{"formula": "BiAuNa₂", "sg": "Cmcm", "xc": "PET-OMat-S (machine-learned potential)", "shear modulus (Hill average) [GPa]": 10.04, "Young's modulus (Hill average) [GPa]": 26.48, "Poisson's ratio (Hill average)": 0.319, "longitudinal speed of sound in a polycrystal [km/s]": 2.359, "transverse speed of sound in a polycrystal [km/s]": 1.216, "elastic Debye temperature [K]": 134.1}